Q: What does r2SCAN give for AmI3O9 (P21/c)?
A: The first-neighbor distance r(I–O) is 1.81 Å and the first-neighbor distance r(Am–O) is 2.38 Å.

Task: estimate the r²SCAN+rVV10 result for LiBaAuS$_2$ (P2/c).
Answer: first-neighbor distance r(Au–S) 2.30 Å, first-neighbor distance r(Li–S) 2.63 Å and first-neighbor distance r(Ba–S) 3.12 Å

Task: estimate the r²SCAN+U result for SrCuHg$_2$F$_8$ (P$\bar{1}$).
Answer: first-neighbor distance r(Cu–F) 1.88 Å, first-neighbor distance r(Hg–F) 2.25 Å and first-neighbor distance r(Sr–F) 2.39 Å

Task: estimate the r²SCAN+rVV10 result for DyPaS4 (P2/m).
Answer: first-neighbor distance r(Pa–S) 2.60 Å and first-neighbor distance r(Dy–S) 2.73 Å

Q: What does r²SCAN+rVV10 give for RbTlZrTe3 (P21/m)?
A: The first-neighbor distance r(Zr–Te) is 2.79 Å, the first-neighbor distance r(Tl–Te) is 3.26 Å and the first-neighbor distance r(Rb–Te) is 3.60 Å.

Q: What does r2SCAN give for La$_3$IrIn (P2$_1$/m)?
A: The first-neighbor distance r(La–Ir) is 2.79 Å and the first-neighbor distance r(Ir–In) is 2.92 Å.

Q: What does r2SCAN give for NaBi$_2$Sb$_3$O$_{11}$ (Pn$\bar{3}$)?
A: The first-neighbor distance r(Sb–O) is 1.96 Å, the first-neighbor distance r(Bi–O) is 2.20 Å and the first-neighbor distance r(Na–O) is 2.44 Å.

Q: What does r2SCAN give for Hf$_3$NiIr$_2$Zn$_2$Al (Amm2)?
A: The first-neighbor distance r(Ni–Al) is 2.40 Å, the first-neighbor distance r(Ni–Zn) is 2.48 Å, the first-neighbor distance r(Ir–Al) is 2.69 Å and the first-neighbor distance r(Hf–Ir) is 2.74 Å.

Task: estimate the r2SCAN result for Ba$_7$Ir(BO$_3$)$_6$ (R$\bar{3}$).
Answer: first-neighbor distance r(B–O) 1.36 Å, first-neighbor distance r(Ir–O) 2.03 Å and first-neighbor distance r(Ba–O) 2.64 Å

Task: estimate the r2SCAN result for Sc$_4$O (Pm$\bar{3}$m).
Answer: first-neighbor distance r(Sc–O) 2.28 Å and Sc–Sc nearest-neighbor distance 3.23 Å

Task: estimate the r²SCAN+rVV10 result for C$_{15}$H$_{18}$O$_4$S (P$\bar{1}$).
Answer: first-neighbor distance r(C–H) 1.08 Å, C–C nearest-neighbor distance 1.33 Å, first-neighbor distance r(C–O) 1.39 Å and first-neighbor distance r(O–S) 1.45 Å

Task: estimate the r2SCAN result for Cd$_4$Te$_3$O$_{11}$(TeO$_3$) (P$\bar{1}$).
Answer: first-neighbor distance r(Te–O) 1.86 Å and first-neighbor distance r(Cd–O) 2.15 Å

Q: What does r2SCAN give for MgRhCuZn (Pmmm)?
A: The first-neighbor distance r(Mg–Cu) is 2.64 Å and the first-neighbor distance r(Rh–Zn) is 2.64 Å.

Task: estimate the r2SCAN result for La5Co (C2/m).
Answer: first-neighbor distance r(La–Co) 2.69 Å and La–La nearest-neighbor distance 3.48 Å

Q: What does r2SCAN give for PrP3O9 (C2221)?
A: The first-neighbor distance r(P–O) is 1.48 Å and the first-neighbor distance r(Pr–O) is 2.41 Å.

Task: estimate the r2SCAN result for Sr4CuAg3 (Pmm2).
Answer: first-neighbor distance r(Cu–Ag) 2.72 Å, Ag–Ag nearest-neighbor distance 2.86 Å, first-neighbor distance r(Sr–Cu) 3.22 Å and first-neighbor distance r(Sr–Ag) 3.23 Å

Task: estimate the r2SCAN result for Ba$_2$SrMg$_3$ (P4/mmm).
Answer: first-neighbor distance r(Sr–Mg) 3.63 Å and first-neighbor distance r(Ba–Mg) 3.78 Å

Task: estimate the r²SCAN+rVV10 result for Rb$_2$LiPuCl$_6$ (Fm$\bar{3}$m).
Answer: first-neighbor distance r(Li–Cl) 2.51 Å, first-neighbor distance r(Pu–Cl) 2.68 Å and first-neighbor distance r(Rb–Cl) 3.67 Å

Task: estimate the r²SCAN+rVV10 result for Ga(NO$_2$)(NO$_3$)$_4$ (C2).
Answer: first-neighbor distance r(N–O) 1.12 Å and first-neighbor distance r(Ga–O) 1.90 Å

Task: estimate the r2SCAN result for Sc$_8$PdIn$_3$ (P6$_3$mc).
Answer: first-neighbor distance r(Sc–Pd) 2.61 Å, first-neighbor distance r(Sc–In) 2.90 Å and Sc–Sc nearest-neighbor distance 3.15 Å

Q: What does r2SCAN give for CaCuGe$_2$O$_6$ (P2$_1$/c)?
A: The first-neighbor distance r(Ge–O) is 1.71 Å, the first-neighbor distance r(Cu–O) is 1.92 Å and the first-neighbor distance r(Ca–O) is 2.34 Å.

Task: estimate the r2SCAN result for Y$_4$InGe$_3$ (Pmm2).
Answer: Ge–Ge nearest-neighbor distance 2.72 Å, first-neighbor distance r(In–Ge) 2.75 Å and first-neighbor distance r(Y–Ge) 2.96 Å

Task: estimate the r2SCAN result for In$_2$GaSn$_2$ (C2/m).
Answer: first-neighbor distance r(Ga–Sn) 2.99 Å and first-neighbor distance r(In–Ga) 3.05 Å

Q: What does r2SCAN give for CaLu$_2$ (Fd$\bar{3}$m)?
A: The Lu–Lu nearest-neighbor distance is 3.32 Å and the first-neighbor distance r(Ca–Lu) is 3.90 Å.

Q: What does r2SCAN give for Ag$_3$In$_3$SnS$_8$ (R$\bar{3}$m)?
A: The first-neighbor distance r(Sn–S) is 2.58 Å, the first-neighbor distance r(In–S) is 2.62 Å and the first-neighbor distance r(Ag–S) is 2.75 Å.

Task: estimate the r2SCAN result for HfNiPdIn (F$\bar{4}$3m).
Answer: first-neighbor distance r(Hf–Ni) 2.77 Å and first-neighbor distance r(Pd–In) 2.77 Å

Task: estimate the r2SCAN result for BaAcNpO$_6$ (P$\bar{3}$1c).
Answer: first-neighbor distance r(Np–O) 2.02 Å, first-neighbor distance r(Ac–O) 2.50 Å and first-neighbor distance r(Ba–O) 2.73 Å

Q: What does r2SCAN give for Ba$_3$Sr$_3$PuO$_8$ (R$\bar{3}$m)?
A: The first-neighbor distance r(Pu–O) is 2.25 Å, the first-neighbor distance r(Sr–O) is 2.58 Å and the first-neighbor distance r(Ba–O) is 2.72 Å.

Task: estimate the r2SCAN result for Sr$_2$MgIr$_3$Sn$_4$ (P$\bar{4}$m2).
Answer: first-neighbor distance r(Ir–Sn) 2.64 Å, first-neighbor distance r(Mg–Sn) 2.77 Å and first-neighbor distance r(Sr–Sn) 3.46 Å

Q: What does r2SCAN give for CrNiRuAl (F$\bar{4}$3m)?
A: The first-neighbor distance r(Cr–Ni) is 2.54 Å, the first-neighbor distance r(Cr–Ru) is 2.54 Å and the first-neighbor distance r(Ni–Al) is 2.54 Å.

Task: estimate the r²SCAN+rVV10 result for KTl2AsI6 (R3).
Answer: first-neighbor distance r(As–I) 2.86 Å, first-neighbor distance r(K–I) 3.34 Å and first-neighbor distance r(Tl–I) 3.47 Å

Task: estimate the r²SCAN+rVV10 result for KNaWS$_4$ (P2$_1$/m).
Answer: first-neighbor distance r(W–S) 2.18 Å, first-neighbor distance r(Na–S) 2.92 Å and first-neighbor distance r(K–S) 3.16 Å